Simulation summary

| crystal | space group | system | method | remark | result |
|---|---|---|---|---|---|
| MgPt6Bi | P4/mmm | - | DFT-r2SCAN | - | Mg-site V_zz -0.13 ×10²¹ V/m²; quadrupole asymmetry parameter for magnesium 0.00; Mg NQCC (absolute value) 0.631 MHz; frequency of the uppermost Mg NQR line 0.189 MHz; Bi-site V_zz 11.6 ×10²¹ V/m²; quadrupole asymmetry parameter for bismuth 0.00 |
| A-site-ordered perovskite ErCu3Fe4O12 | - | - | r²SCAN+U | - | one-dimensional rms displacement of Er atoms at 0 K 0.040 angstrom; one-dimensional rms displacement of Cu atoms at 0 K 0.036 angstrom; one-dimensional rms displacement of Fe atoms at 0 K 0.038 angstrom; one-dimensional rms displacement of O atoms at 0 K 0.054 angstrom |
| monoclinic ZrO2 | - | Mg_Zr–Si_Zr center | DFT-r2SCAN | some electrons of Mg_Zr–Si_Zr(-3) may be the host's own | binding energy of the complex for Mg_Zr²⁻ + Si_Zr⁻ ⇌ (Mg_Zr-Si_Zr)³⁻ (positive if bound) 0.26 eV |
| Sr2Zn3In5 | Ibam | - | DFT-r2SCAN | - | average volume per atom 25 Å³/atom |
| Ba2ScFeO6 | Fm-3m | - | DFT-r2SCAN | not the ground state; without LO-TO splitting | highest phonon wavenumber at q = 0 (without LO–TO splitting) 704 cm-1 |
| K4GeSe4 | P-43n | F_Se, site 24i at 0.1 0.35 0.61 | DFT-HSE06 | - | (-/+) defect level above the top of the valence band 2.02 eV; (-/+) defect level below the bottom of the conduction band 1.22 eV |
| Ba2ZnSi2O7 | C2/c | Va_O, site 8f at 0.2 0.16 0.76, in the growth that favours it most | r²SCAN with HSE06 band edges | further charges may be stable | E_form (E_F at midgap) 1.83 eV |
| Ba3SrBiO6 | R-3 | neutral Va_O, site 18f at 0.02 0.19 0.38, O-rich | DFT-r2SCAN | - | Δμ_tot 0.0 Bohr magnetons |
| NpAm4O10 | I4/mmm | - | DFT-r2SCAN | - | reflection dip wavelength λ_dip 610 nm; dip reflectivity R_dip 6 % |
| YIrGe | P4/nmm | - | DFT-r2SCAN | - | resistivity–mean free path product along the worst axis 27.9 ×10⁻¹⁶ Ω m² |
| Ti4O | R-3 | (0001) slab, slab: large | RPBE | - | CO adsorption energy using the revised PBE functional of Hammer, Hansen and Nørskov -2.987 eV |
| C5H5NS | P2_1/c | - | DFT-HSE06 | - | calculated E_g^dir 3.36 eV; calculated band gap in the presence of spin-orbit coupling 3.26 eV |
| La2IrPd3Sn4 | P-4m2 | - | DFT-r2SCAN | - | nearest-neighbour Pd–Sn distance 2.61 angstrom; nearest-neighbour Ir–Sn distance 2.66 angstrom; nearest-neighbour La–Ir distance 3.47 angstrom |
| double perovskite La2MgGeO6 | - | Va_Mg, in the growth that favours it most | r²SCAN with HSE06 band edges | further charges may be stable | E_form at the VBM (q = +4) 0.79 eV; E_form at the VBM (q = +3) 1.45 eV; E_form at the VBM (q = +2) 1.82 eV; E_form at the VBM (q = +1) 2.89 eV; E_form at the VBM (q = 0) 4.04 eV; E_form at the VBM (q = -2) 6.04 eV |
| NaNiF3 | Pnma | - | r²SCAN+U | - | rigidity modulus 39.7 GPa; elastic modulus (E) 103 GPa; Poisson's ratio 0.29; theoretical density 4.08 g/cm^3; bulk modulus (K) 82.0 GPa; universal anisotropy index A^U 0.25 |
| Zn3GaB6PO12 | R3m | holes | HSE06 + spin-orbit coupling | - | (S²σ/τ)_max at room temperature 25 ×10¹⁰ W/(m K² s); (S²σ/τ)_max at T = 600 K 26 ×10¹⁰ W/(m K² s); (S²σ/τ)_max at T = 900 K 22 ×10¹⁰ W/(m K² s) |
| TlSbBr6 | C2/m | - | DFT-r2SCAN | - | lowest ω_opt(Γ) (< 0 if imaginary) 16.51 cm-1; orientationally averaged electronic relative permittivity ε_r,∞ 3.924; n_avg (long-wavelength limit, mean over directions) 1.981 |
| SrIrIn2 | Cmcm | (010) surface | DFT-r2SCAN | - | surface energy 0.7 J/m² |
| ReO3-type AlF3 | - | - | DFT-r2SCAN | has imaginary modes | minimum phonon frequency (negative if imaginary) -63 cm-1; max. phonon frequency 814 cm-1; zone-center wavenumber ν_LO of the highest longitudinal mode 814 cm-1 |
| Bi4B6O15 | C2/c | - | DFT-r2SCAN | - | total magnetic moment per atom 0.0 μ_B/atom |
| P63mc AlN(10-10) on R-3m NiCl2(0001) | - | - | r²SCAN+rVV10 with HSE06 band edges | - | valence-band offset (AlN minus NiCl2) 1.31 eV; conduction-band offset (AlN minus NiCl2) 2.72 eV |
| KLiPaSe3 | Cmcm | - | r²SCAN+rVV10 shifted to the HSE06 gap | - | long-wavelength refractive index 2.20; high-frequency relative permittivity 4.85; index of refraction n for 589 nm light 2.31; long-wavelength birefringence 0.178; birefringence at 589 nm 0.216; direct absorption onset at α = 1 μm⁻¹ 2.61 eV |
| CsNaBi2Ti4O12 | Amm2 | - | DFT-PBEsol | - | ΔE_f -2.5 eV per atom |
| CsUF5 | Imma | - | r²SCAN+U | - | hull distance 90 meV per atom; theoretical density 4.63 g/cm^3 |